Calculated properties

## 4H-AlN (P63mc), P on N's site, site 2a at 0 0 0.31, in the growth that favours it most
r²SCAN with HSE06 band edges results
formation energy at the VBM for charge state +4: 1.14 eV
formation energy at the VBM for charge state +3: 0.89 eV
formation energy at the VBM for charge state +2: 1.02 eV
formation energy at the VBM for charge state +1: 1.53 eV
formation energy at the VBM for charge state 0: 2.71 eV
formation energy at the VBM for charge state -1: 8.39 eV

## Ti3P-type Ta₃Ge
DFT (PBEsol) results
modulus of rigidity: 82 GPa
Young's modulus: 219 GPa

## rhombohedral NpSc₆O₁₂ (R-3)
DFT (r2SCAN) results
calculated Kane energy parameter of the lowest vertical band-to-band transition: 0.00 eV

## L12 trinickel silicide (100)/3C-Ag(111) junction, coincidence cell 2
r²SCAN+rVV10 results
work per unit area to separate the interface into two free surfaces: 3.29 J/m²
shortest interatomic distance across the interface: 2.58 Å
contact potential difference (CPD): 0.539 eV

## rhombohedral FeBi₂YO₆ (R3)
r²SCAN+U results
heat of formation: -2.04 eV atom⁻¹

## orthorhombic Mo₃₀CsSb₁₂P₂₄ (Pmm2)
r²SCAN+rVV10 results
compression modulus: 51 GPa

## monoclinic ordered Hg₀.₅Cd₀.₅Te (Cm), V_Cd center, Wyckoff 2a (0.75, 0, 0.25), at the chemical potential limit that most favors the defect
r²SCAN+rVV10 with HSE06 band edges results
formation energy at the VBM for charge state +2: 1.61 eV
formation energy at the VBM for charge state 0: 1.37 eV
formation energy at the VBM for charge state -2: 1.81 eV

## monoclinic Zr₄Hf₂C₃P₃ (C2/c)
DFT (r2SCAN) results
principal EFG component V_zz at the Hf site: -4.12 ×10²¹ V/m²
quadrupole asymmetry parameter for hafnium: 0.26
size of the Hf NMR quadrupolar coupling C_Q: 335 MHz
highest zero-field quadrupole resonance frequency of the Hf nuclei: 71.4 MHz